Simulation summary

Crystal  Symmetry  System  Method  Remark  Result
KBi4F13  I-4  K vacancy  r2SCAN with HSE06 band edges  further charges may be stable  zero phonon line (electron capture at charge 0) 5.35 eV; relaxation energy (electron capture at charge 0) 2.76 eV; mean phonon energy (electron capture at charge 0) 43 meV; lower bound on the Huang Rhys factor (electron capture at charge 0) 64.5; classical barrier to nonradiative capture (electron capture at charge 0) 0.61 eV; emission peak if radiative (electron capture at charge 0) 2.59 eV
HgBeSe2  Pna21  Be vacancy  r2SCAN with HSE06 band edges  -  zero phonon line (electron capture at charge -1) 1.14 eV; relaxation energy (electron capture at charge -1) 0.47 eV; mean phonon energy (electron capture at charge -1) 29 meV; lower bound on the Huang Rhys factor (electron capture at charge -1) 16.3; classical barrier to nonradiative capture (electron capture at charge -1) 0.25 eV; emission peak if radiative (electron capture at charge -1) 0.68 eV
zinc-blende GaN  F-43m  N on Ga's site  r2SCAN with HSE06 band edges  -  zero phonon line (electron capture at charge +1) 1.51 eV; relaxation energy (electron capture at charge +1) 0.97 eV; mean phonon energy (electron capture at charge +1) 44 meV; lower bound on the Huang Rhys factor (electron capture at charge +1) 22.1; classical barrier to nonradiative capture (electron capture at charge +1) 0.07 eV
ZnAs2O4  #14  Ge_As defect, 4e Wyckoff site, (x, y, z) = (0.01, 0.73, 0.09)  r2SCAN+rVV10 with HSE06 band edges  -  zero phonon line (electron capture at charge 0) 2.80 eV; relaxation energy (electron capture at charge 0) 0.90 eV; mean phonon energy (electron capture at charge 0) 66 meV; lower bound on the Huang Rhys factor (electron capture at charge 0) 13.7; classical barrier to nonradiative capture (electron capture at charge 0) 1.00 eV; emission peak if radiative (electron capture at charge 0) 1.90 eV